## MoTe2(001) [P21/m]/GdVO4(100) [I41/amd] interface
r²SCAN+rVV10 results
shortest distance across the interface: 3.25 angstrom
interface dipole (ID): -0.31 eV

## NbAs(001) [I41md]/ZrIr3(100) [Pm-3m] interface
r²SCAN+rVV10 results
shortest distance across the interface: 2.39 angstrom

## Pt(111) [Fm-3m]/Ag3PS4(010) [Pmn21] interface
r²SCAN+rVV10 results
shortest distance across the interface: 2.25 angstrom
interface dipole (ID): 0.597 eV

## SrSb2O6(10-12) [P-31m]/Ga2AsP(001) [P-4m2] [zincblende (100)] interface
r²SCAN+rVV10 results
shortest distance across the interface: 1.85 angstrom

## SiO2(10-10) [P3221]/HfO2(010) [Pbca] interface
r²SCAN+rVV10 results
shortest distance across the interface: 1.64 angstrom

## Sn(100) [I41/amd]/GeTe(110) [Fm-3m] interface
r²SCAN+rVV10 results
shortest distance across the interface: 2.88 angstrom
interface dipole (ID): -0.47 eV

## ZnSe(100) [F-43m]/GaAs(100) [F-43m] interface, coincidence cell 2
r²SCAN+rVV10 results
minimum film–substrate interatomic distance: 2.39 angstrom

## Pm-3m TmAu(110) on Fd-3m Ge(110)
r²SCAN+rVV10 results
shortest distance across the interface: 2.69 angstrom
interface dipole (ID): -0.932 eV

## Fm-3m Al(110) on Pm-3m BaSnO3(110), fit 4
r²SCAN+rVV10 results
shortest distance across the interface: 1.81 angstrom
interface dipole (ID): -0.111 eV

## CdS(100) [F-43m]/AlInAs2(001) [P-4m2] [zincblende (100)] interface, coincidence cell 4
r²SCAN+rVV10 results
minimum film–substrate interatomic distance: 2.39 angstrom

## R32 Ni3S2(01-12) on F-43m GaAs(110)
r²SCAN+rVV10 results
shortest distance across the interface: 2.30 angstrom
interface dipole (ID): -0.188 eV

## LaP(100) [Fm-3m]/InP(100) [F-43m] interface
r²SCAN+rVV10 results
shortest distance across the interface: 2.15 angstrom
interface dipole (ID): -2.59 eV

## NbAs(001) [I41md]/Cu2CdGeTe4(001) [I-42m] interface
r²SCAN+rVV10 results
shortest distance across the interface: 2.65 angstrom

## CaF2(111) [Fm-3m]/ZnS(111)A [F-43m] interface, coincidence cell 2
r²SCAN+rVV10 results
shortest distance across the interface: 2.09 angstrom

## NbP(001) [I41md]/Si2N2O(110) [Cmc21] interface
r²SCAN+rVV10 results
shortest distance across the interface: 2.05 angstrom

## CdSnP2(100) [I-42d]/AlAs(100) [F-43m] interface, coincidence cell 2
r²SCAN+rVV10 results
minimum film–substrate interatomic distance: 2.32 angstrom

## TiB2(0001) [P6/mmm]/CdS(0001)B [P63mc] interface, coincidence cell 4
r²SCAN+rVV10 results
shortest distance across the interface: 2.39 angstrom
interface dipole (ID): -0.434 eV

## PtCoO2(0001) [R-3m]/FeSi2(201) [Cmce] interface
r²SCAN+rVV10 results
shortest distance across the interface: 2.25 angstrom
interface dipole (ID): 0.47 eV

## Nb(110) [Im-3m]/4H SiC(10-10) interface
r²SCAN+rVV10 results
shortest distance across the interface: 2.10 angstrom
interface dipole (ID): -0.200 eV

## Fe3Al2Si4(010) [Cmcm]/RbCl(100) [Fm-3m] interface
r²SCAN+rVV10 results
shortest distance across the interface: 2.36 angstrom
interface dipole (ID): 2.11 eV

## Fm-3m Co2MnGe(100) on Pm-3m SrTiO3(100), fit 2
r²SCAN+rVV10 results
shortest distance across the interface: 1.87 angstrom
interface dipole (ID): -0.433 eV

## Pm(0001) [P63/mmc]/CdZnTe2(112) [P-4m2] [zincblende (110)] interface
r²SCAN+rVV10 results
shortest distance across the interface: 2.89 angstrom
interface dipole (ID): -0.673 eV

## MgAl2O4(100) [Fd-3m]/SiGe(110) [F-43m] interface, coincidence cell 2
r²SCAN+rVV10 results
shortest distance across the interface: 1.67 angstrom

## Ir(100) [Fm-3m]/NbAs(001) [I41md] interface
r²SCAN+rVV10 results
shortest distance across the interface: 2.43 angstrom